Computed values

At the DD-RSH-CAM level, a hafnium interstitial in K2NiF4-type Sr2HfO4 (remark: The perfect crystal gains by a distortion that a defect or a carrier set off in another calculation, so it is probably unstable at 0 K, and these numbers are for the undistorted form) shows a transition level above valence band (+4/+2) of 4.81 eV and a transition level below conduction band (+4/+2) of 1.90 eV.
At the r2SCAN meta-GGA level, YMn2Ga4 in I4/mmm, tetragonal shows a field gradient Vzz (Y) of 5.58 ×10²¹ V/m², a field gradient's asymmetry (Y) of 0.00, a field gradient Vzz (Mn) of -6.70 ×10²¹ V/m², a field gradient's asymmetry (Mn) of 0.00, a quadrupole coupling size (Mn) of 53.4 MHz and a highest NQR line (Mn) of 16.0 MHz.
According to DFT-LDA, YRh2Ga2 in Fmmm has a density of states within about 0.4 eV of the Fermi level of 0.481 states/eV per atom.
At the r²SCAN+rVV10 level, K2NdP2S7 in P2_1/c, monoclinic shows an electron mass (along b) of 0.63 m_e, an electron mass (normal to the bc plane) of 1.6 m_e and an electron mass (along c) of 6.7 m_e.
At the r2SCAN meta-GGA level, La3Ag2Zn3 in Cmcm, orthorhombic shows a states at the Fermi level per eV per atom of its element (La 5d) of 1.58, a states at the Fermi level per eV per atom of its element (La 4f) of 0.17, a states at the Fermi level per eV per atom of its element (Ag 4d) of 0.064 and a states at the Fermi level per eV per atom of its element (Zn 3d) of 0.012.
According to r²SCAN with HSE06 band edges, a germanium-site vacancy in Y4Ti3GeO14 in R-3m, rhombohedral (growth conditions most conducive to defect formation) has a formation energy with Fermi level at valence band top (charge +1) of 4.39 eV, a formation energy with Fermi level at valence band top (charge 0) of 6.01 eV, a formation energy with Fermi level at valence band top (charge -1) of 7.71 eV, a formation energy with Fermi level at valence band top (charge -2) of 9.79 eV and a formation energy with Fermi level at valence band top (charge -3) of 11.60 eV.
According to r²SCAN+rVV10 shifted to the HSE06 gap, C9H11FN2O3 in P-1, triclinic has an onset of direct absorption at 1 per μm of 4.12 eV, a calculated onset above band gap of 0.00 eV, an onset of direct absorption at 10 per μm of 4.12 eV, a direct absorption at 589 nm of 0.00 per μm and an efficiency of an ideal solar cell 0.5 μm thick by direct absorption of 0.0 %.
According to r2SCAN meta-GGA, MgIr2Al2 in P4/mbm has a volume of 14.9 Å³ per atom.
According to HSE06 hybrid DFT, Sc3RhSi3 in Pnma, orthorhombic has a calculated band gap of 0.00 eV.
According to r2SCAN meta-GGA, Sc4Pd2CuIn in R-3m has a plasma frequency of 4.14 eV, a rms Fermi velocity of 4.50 ×10⁵ m/s, a resistivity times mean free path of 13.6 ×10⁻¹⁶ Ω m², a lowest plasma frequency of 4.08 eV, a highest plasma frequency of 4.17 eV and a resistivity times mean free path along best axis of 13.3 ×10⁻¹⁶ Ω m².
At the r²SCAN+rVV10 with HSE06 band edges level, Cu vacancy in CuSbS3 in R-3 (in the growth that favours it most) shows a formation energy with Fermi level at valence band top (charge 0) of 0.63 eV and a formation energy with Fermi level at valence band top (charge -1) of 1.48 eV.
At the HSE06 hybrid DFT level, ordered InSb0.5P0.5 in P-4m2, tetragonal shows a calculated least direct gap of 0.39 eV, a calculated band gap with spin-orbit coupling of 0.20 eV and a calculated least direct gap with spin-orbit coupling of 0.20 eV.
According to r²SCAN+rVV10 with HSE06 band edges, As on Se's site in δ-GaSe in P63mc (site 2b at 1/3 2/3 0.61) has a transition level above valence band (0/-1) of 0.08 eV and a transition level below conduction band (0/-1) of 1.78 eV.
At the r2SCAN meta-GGA level, Sc2Ni5B4 in C2 shows an interband ε2 (0.5 eV) of 82, an interband ε2 (0.75 eV) of 36, an interband ε2 (1 eV) of 32, an interband ε2 (1.25 eV) of 28, an interband ε2 (1.5 eV) of 23 and an interband ε2 (2 eV) of 20.
At the r2SCAN meta-GGA level, Ag6HgF12 in R-3, rhombohedral shows a states at the Fermi level of 0.38 per eV per atom.
According to r2SCAN meta-GGA, MnCoIn in I4mm has an energy of formation of -0.10 eV per atom.
According to r²SCAN+rVV10, the interface between CuAu (101) and Ta3N5 (011) has a spacing of 1.19 Å.
At the r²SCAN+U level, the (01-15) surface of Sr3Mn2O8 in R-3m (ending in O over 2 O) shows a moment within spheres of topmost atoms (Mn) of 1.53 μB.
According to r²SCAN+rVV10, a-Zn21.7Ge11.6W5.4O61.2 (remark: a learned potential made the glass; this method failed its lab check; its conductivities tend to be low) has a Allen-Feldman thermal conductivity (100 K) of 0.384 W/(m K), a Allen-Feldman thermal conductivity (150 K) of 0.487 W/(m K), a Allen-Feldman thermal conductivity (200 K) of 0.553 W/(m K), a Allen-Feldman thermal conductivity (250 K) of 0.599 W/(m K), a Allen-Feldman thermal conductivity (400 K) of 0.673 W/(m K) and a Allen-Feldman thermal conductivity (500 K) of 0.697 W/(m K).
At the r²SCAN+rVV10 level, a-Al22.6Hf12.6Si1.9O62.9 (remark: a learned potential made the glass) shows a density of 5.732 g/cm³, a Young's modulus of 147.793 GPa, a mean coordination of the cations of 5.164, a mean bond length of 1.925 Å and a formation energy of -3.386 eV/atom.
According to r2SCAN meta-GGA, YNiB4 in Pbam has a nearest neighbours (B–B) of 1.71 Å, a nearest neighbours (Ni–B) of 2.22 Å and a nearest neighbours (Y–B) of 2.58 Å.
At the r2SCAN meta-GGA level, MgNiGe3 in Cmmm shows a resistivity times mean free path along worst axis of 51.2 ×10⁻¹⁶ Ω m².
At the r2SCAN meta-GGA level, Y3Ni2Si3 in Cmcm shows a volume of 18.2 Å³ per atom.
According to HSE06 hybrid DFT, Zr3Te2S4 in P3m1, trigonal has a calculated band gap of 0.00 eV.